DFT results

crystal & space group & theory & ρ(300 K) for 8 nm × 8 nm wire from r2SCAN [micro-ohm cm] \\
\hline
CaPr$_{2}$Si$_{2}$ & P4/mbm, No. 127 & r2SCAN meta-GGA & 85.4 \\
ordered MoGe$_{0.75}$Si$_{0.25}$ & R3, No. 146 & r2SCAN meta-GGA & 104.9 \\